With r2SCAN, we obtain for YFeSn3 [Amm2] a unit-cell volume of 241.0 Å³ and a number of formula units Z of 2.
Calculations on tetragonal diplatinum silicide with SevenNet-l3i5 (machine-learned potential) (remark: doubtful) yield a unit cell volume (6 atoms) of 94.65 Å³.
Calculations on CuIrNi6 [Fm-3m, #225] with r2SCAN yield a volume of the conventional unit cell of 359.0 Å³ and a number of formula units Z of 4.
With HSE06, we obtain for dizirconium carbide [P-3m1, #164] a unit cell volume (Z = 1) of 51.91 Å³.
Calculations on AgMg2Ni [Fm-3m, #225] with HSE12s yield a unit cell volume (16 atoms) of 257.9 Å³.
With HSE06, we obtain for rubidium selenide [Fdd2, #43] a conventional cell volume (24 atoms) of 1010 Å³ and a volume per atom of 42.07 Å³.
Calculations on AlRu2Ti3 [P4/mmm, #123] with r2SCAN+rVV10 yield a unit cell volume (Z = 1) of 88.67 Å³.
Calculations on Hf2Li [I4/mmm, #139] with r2SCAN yield a volume of the unit cell of 125.3 Å³ and a number of formula units Z of 2.
Calculations on CoPdRuW [Pmmm, #47] with HSE06 yield a volume of the conventional unit cell (4 atoms) of 55.10 Å³.
With r2SCANh, we obtain for MgBe2Te3 [Cc] a unit-cell volume of 621.6 Å³ and a number of atoms in the cell of 24.
Calculations on NbPtTa2 [P4/mmm, #123] with vdW-DF-cx yield a conventional cell volume (4 atoms) of 67.60 Å³ and a volume per atom of 16.90 Å³.
With LDA, we obtain for PtS4Sn [Imma, #74] a cell volume V of 507.4 Å³ and a number of atoms in the cell of 24.
With r2SCAN+U+rVV10, we obtain for scandium chromite [Pnma, #62] a unit cell volume (20 atoms) of 197.8 Å³.
With r2SCAN, we obtain for tetragonal potassium niobium oxide a conventional cell volume of 64.86 Å³ and a number of atoms in the cell of 5.
With r2SCAN+rVV10, we obtain for Cd5Cs4PdS8 [C2, #5] a cell volume (Z = 2) of 1035 Å³.
Calculations on Al22Mo5 [Fdd2, #43] with r2SCAN yield a cell volume V (216 atoms) of 3279 Å³.
Calculations on NbW [Cmmm, #65] with r2SCAN yield a volume of the conventional unit cell (Z = 6) of 202.0 Å³.
With r2SCAN, we obtain for Cd2O6ScTa [P2_1/c, #14] a volume of the unit cell of 239.2 Å³, a number of formula units Z of 2 and a volume per atom of 11.96 Å³.
With r2SCAN, we obtain for CLi [Cmcm, #63] a cell volume V of 66.08 Å³ and a number of atoms in the cell of 8.
Calculations on CuNi [C2/m, #12] with MEAM (force field) yield a cell volume (8 atoms) of 90.93 Å³.
With PET-OMat-S (machine-learned potential), we obtain for La4O8Pt [Cmmm, #65] a unit cell volume of 382.7 Å³, a number of formula units Z of 2 and a volume per atom of 14.72 Å³.
Calculations on At6C3In5Lu [P31m, #157] with rev-vdW-DF2 yield a conventional cell volume (Z = 1) of 397.9 Å³.
Calculations on NaNiO2 [P-1] with PBE+U yield a volume of the unit cell (Z = 1) of 41.43 Å³ and a volume per atom of 10.36 Å³.
With r2SCAN, we obtain for BiLa3O6 [Ia-3, #206] a conventional cell volume of 1449 Å³ and a number of formula units Z of 8.
With r2SCAN, we obtain for Ge2MgO5 [Cmcm, #63] a volume of the unit cell of 338.3 Å³ and a number of formula units Z of 4.
With PBE, we obtain for H3HgNa [Pm-3m, #221] a unit-cell volume (5 atoms) of 63.90 Å³ and a volume per atom of 12.78 Å³.
Calculations on Bi2Cs2HgK2 [R-3m, #166] with r2SCAN+rVV10 yield a volume of the conventional unit cell (hexagonal axes, 21 atoms) of 1045 Å³.
Calculations on Br3Cl3Cs2Te [R3m, #160] with PBEsol yield a unit cell volume (hexagonal axes) of 909.4 Å³ and a number of atoms in the cell of 27.
Calculations on orthorhombic perovskite potassium calcium fluoride with r2SCAN yield a volume of the unit cell (20 atoms) of 331.0 Å³ and a volume per atom of 16.55 Å³.
With PBEsol, we obtain for InAlSb2 [R3m] a conventional cell volume (hexagonal axes) of 382.5 Å³ and a number of formula units Z of 3.
Calculations on MgLuZn [P-62m] with rev-vdW-DF2 yield a unit-cell volume (9 atoms) of 192.2 Å³.
With PBE, we obtain for InGaN2 [P-4m2] a volume of the unit cell of 55.25 Å³ and a number of atoms in the cell of 4.